First-principles data

rVV10 predicts that ZrW2O8 (zirconium tungstate) (No. 164) (remark: doubtful: two programs disagree under rVV10) has a hole mass (harmonic mean over directions) of 2.924 m_e and an elastic constant C44 of -7.62 GPa.